formula  symmetry  method  result
RbDyO2  P63/mmc  HSE06  volume of the conventional unit cell (Z = 2) 136.4 Å³
sulfur(VI) oxide  R-3c  PET-OMat-S (machine-learned potential)  volume of the unit cell (hexagonal axes, Z = 6) 193.6 Å³
Sc2OSeTe  R3m  PET-OMAD-S (machine-learned potential)  unit cell volume (hexagonal axes, Z = 3) 285.3 Å³
CaPdN  P42/mmc  optB86b-vdW  unit cell volume 98.96 Å³; number of formula units Z 2; volume per atom 16.49 Å³